HSE06, on the structure from HSEsol, of the electrons alone, at long wavelengths gives YTa₂O₅N in Pc a refractive index in HSE06 of 2.226 and a birefringence in HSE06 of 0.024.